First-principles data

| Compound | Space group | Case | expt. | Theory | Remark | Result |
|---|---|---|---|---|---|---|
| yellow thallium(I) iodide(111) surface | - | outermost layer Tl, subsurface I, from the bulk band edges | TlI (Cmcm): surface electron affinity 3 eV (p-type) | HSE06 | - | surface electron affinity 3.13 eV |
| Sc(H2PO4)3 | R3c | - | - | r²SCAN | - | energy above hull 0.0 meV/atom; cohesive energy 4.87 eV/atom; density 2.16 g/cm³ |
| LaNi2B | P6222 | - | - | r²SCAN | - | states at the Fermi level per eV per atom of its element (La 5d) 0.44; states at the Fermi level per eV per atom of its element (La 4f) 0.096; states at the Fermi level per eV per atom of its element (Ni 3d) 0.39; states at the Fermi level per eV per atom of its element (B 2p) 0.42 |
| Nd₂GeO₄ | C2/m, no. 12 | - | - | HSE06 | 4f levels left out | calculated least direct gap 2.02 eV; calculated band gap with spin-orbit coupling 2.02 eV |
| GdCo | R-3m, no. 166 | - | - | r²SCAN | - | formation energy -0.08 eV per atom |
| hexagonal Ge₂Bi₂Te₅ | P-3m1, no. 164 | (0001) biaxial strain, ε = -1.6% | - | rev-vdW-DF2 | - | volume 30.7 Å³ per atom |
| BSi2As | I-42d | +0.75% biaxial strain in the (001) plane | - | SOGGA | without LO-TO splitting | highest zone-center phonon frequency 744 cm⁻¹ |
| WCr3 | P4/mmm | - | - | r²SCAN | - | sizes of spin moments (with spin-orbit coupling, W) 0.67 μB; net spin moment (with spin-orbit coupling) 0.13 μB per formula unit |